Simulation summary

Formula	Space group	Method	V/N [Å^3/atom]
TmAlSi	Cmcm	r2SCAN	18.8